Calculated properties

r²SCAN+U gives ZnMnSn2O6 (R3) an incompressibility of 162 GPa. DFT (r2SCAN) predicts that tetragonal Y2ZrInN (P4/mmm, no. 123) has an incompressibility of 103 GPa.